First-principles data

At the rev-vdW-DF2+U level, monoclinic MnFeCl<sub>4</sub> (C2/m) shows a total magnetic moment of 8.98 μB per formula unit.

At the r2SCAN+D3(BJ)-ATM level, ErSc (P-6m2) (remark: another spin order may be lower) shows a magnetic moment of 3.95 μB/formula unit.

At the r2SCAN+rVV10 level, monoclinic MgHg<sub>3</sub>O<sub>4</sub> (C2) shows a M<sub>tot</sub> per f.u. of 0.00 Bohr magnetons.

At the r2SCAN+rVV10 level, tetragonal Sc<sub>5</sub>GeS<sub>4</sub> (I4/m) shows a net magnetic moment of 0.00 μB/formula unit.